Calculated properties

Calculations on ErCu3O2(SeO3)2Cl (space group No. 59) with r2SCAN+U yield a θCW without 4f moments of 61 K.